Simulation summary

TmRuZn (Imma), (101)-oriented surface
functional: r2SCAN
ΔE_ads(H2O) at the r²SCAN level: -1.01 eV
ΔE_ads(NH3) at the r²SCAN level: -1.09 eV
r2SCAN adsorption energy difference (H2O minus NH3): 0.074 eV